Computed values

Pt$_5$Sr$_2$Ge$_3$ [#72]; r²SCAN; average net Bader charge per Sr atom 1.46 e; average net Bader charge per Pt atom -0.86 e; average net Bader charge per Ge atom 0.46 e
MoWTe$_2$Se$_2$ [#187]; HSE06+D3; theoretical band gap 1.02 eV
LuSbCl6 [C2]; MACE-MPA-0+D3(BJ) (machine-learned potential); Hill-averaged shear modulus G$_H$ 5.78 GPa; Young's modulus E in the Hill approximation 14.71 GPa; ν (Hill average) 0.273
GeSi$_3$ [#115], at 2 GPa; r²SCAN; theoretical E$_g$^dir 0.811 eV
Ba4Sn2O [P21/m]; r²SCAN (remark: elastically unstable); elastic modulus c$_{44}$ 8.1 GPa; elastic modulus c$_{55}$ 15.5 GPa; elastic modulus c$_{66}$ -1.9 GPa; elastic modulus c$_{15}$ -2.4 GPa; elastic modulus c$_{25}$ 0.4 GPa; elastic modulus c$_{35}$ 1.5 GPa
V3Mn2Ru [P4/mmm]; r²SCAN; mass density 7.53 g/cc; E$_{compound}$ − E$_{competing}$ phases 17 meV/atom; cohesive energy per atom 4.72 eV atom⁻¹; DOS at E$_F$ 0.63 per eV per atom
TaTl$_3$Se$_4$ [#217], electron carriers; HSE06 + spin-orbit coupling; thermopower S with 1e+18 carriers/cm³ at 900 K -713 uV/K; thermopower S with 1e+19 carriers/cm³ at 900 K -515 uV/K; thermopower S with 1e+20 carriers/cm³ at 900 K -322 uV/K; thermopower S with 1e+21 carriers/cm³ at 900 K -149 uV/K
Ag$_2$Se [#225]; r²SCAN; volume-normalised absorption cross-section of a small spherical particle in water over 400–700 nm 13 μm²/μm³; volume-normalised absorption cross-section of a small spherical particle in water over 700–1350 nm 5.5 μm²/μm³
Zn2VO4 [Imma], at 300 K; r2SCAN+U; ω at 50% κ$_{ph}$ accumulation (100 nm grains) 79 cm-1; ω at 90% κ$_{ph}$ accumulation (100 nm grains) 274 cm-1
Ti2Ru4Ga3 [P-3m1]; r²SCAN; plasma frequency 2.67 eV; Fermi velocity v$_F$ (rms) 3.94 ×10⁵ m/s; ρ$_0$ × λ 28.8 ×10⁻¹⁶ Ω m²; minimum plasma energy ħω_p 2.61 eV; largest principal plasma frequency 2.78 eV; ρλ product along the best axis 25.5 ×10⁻¹⁶ Ω m²
Mn$_2$CdRb$_3$Cl$_9$ [#164]; r2SCAN+U+rVV10; main component V$_{zz}$ of the EFG tensor at Cd -0.182 ×10²¹ V/m²; EFG asymmetry (Cd) 0.00; main component V$_{zz}$ of the EFG tensor at Mn 0.062 ×10²¹ V/m²; EFG asymmetry (Mn) 0.00; size of the Mn NMR quadrupolar coupling C$_Q$ 0.493 MHz; highest nuclear quadrupole resonance frequency of manganese 0.148 MHz
ZrTe$_3$ (101) surface [#11], Te-terminated, with Zr, Te, Te and Te beneath; r2SCAN+rVV10; Δz of surface Te (positive away from the slab center) -0.16 Å
KGa$_3$ (110)/SnSb$_2$Te$_4$ (0001) stack; r2SCAN+rVV10; separation work 0.57 J/m^2; smallest cross-interface atomic separation 2.69 Å; interface dipole -1.62 eV
Ga$_2$SrO$_4$ [#14]; r²SCAN; elastic modulus c$_{11}$ 124 GPa; elastic modulus c$_{12}$ 56.9 GPa; elastic modulus c$_{13}$ 58.0 GPa; elastic modulus c$_{22}$ 182 GPa; elastic modulus c$_{23}$ 68.7 GPa; elastic modulus c$_{33}$ 157 GPa
Xe [P63/mmc]; HSE06+BSE; E$_b$ (lowest direct exciton) 1.509 eV; excitation energy of the lowest-lying bright excitonic state 5.873 eV; refractive index at λ = 589 nm from the Bethe–Salpeter equation 1.576; vs lab value: Xe (solid, Fm-3m): exciton binding energy = 1.02 eV (depends on the exciton model applied), refractive index = 1.443 (at 546.1 nm, solid at the triple point)
GaY$_2$La [#123]; PBEsol; lowest Γ-point phonon frequency excluding acoustic modes (imaginary reported as negative) 75.02 cm-1
C$_3$H$_9$ClSi [#11]; r2SCAN+rVV10 (remark: doubtful); reciprocal of the direction-averaged inverse hole effective mass 1.975 mₑ
BaGeTeO$_6$ [#188], Al incorporated on the Ge sublattice; r2SCAN with HSE06 band edges (remark: further charges may be stable); acceptor level (0/−) above E$_v$ 1.82 eV; acceptor level (0/−) below E$_c$ 3.12 eV
ZrMgTeO$_6$ [#149], +3% (11$\bar{2}$0) biaxial strain, out-of-plane dimension fixed; HSE06; theoretical E$_g$^dir 4.252 eV; E$_{strain}$ 14.93 meV/atom; average of the two in-plane principal stresses (tension taken as positive) 5.508 GPa
BeMgS$_2$ [#122], Fe incorporated on the Mg sublattice, under the most favorable growth conditions for the defect; r2SCAN with HSE06 band edges (remark: further charges may be stable); formation energy in the +1 charge state with the Fermi level at the valence band maximum -1.25 eV; formation energy in the 0 charge state with the Fermi level at the valence band maximum 0.14 eV; formation energy in the -1 charge state with the Fermi level at the valence band maximum 3.66 eV
NbBaSbO$_6$ [#163], N incorporated on the O sublattice; DD-RSH-CAM; triple donor level (3+/2+) below E$_c$ 4.91 eV; acceptor level (0/−) above E$_v$ 3.41 eV; acceptor level (0/−) below E$_c$ 2.53 eV
2H-MoSe$_2$, Se vacancy; HSE06 (remark: The perfect crystal gains by a distortion that a defect or a carrier set off in another calculation, so it is probably unstable at 0 K, and these numbers are for the undistorted form); acceptor level (0/−) above E$_v$ 0.94 eV; acceptor level (0/−) below E$_c$ 0.54 eV
Ca2Co4B4ON [Cmmm]; LDA (remark: doubtful: it includes the strain energy of another functional's geometry); enthalpy of formation -0.93 eV atom⁻¹
LaPt2Ga [P63/mmc]; SevenNet-0 (machine-learned potential); incompressibility 92 GPa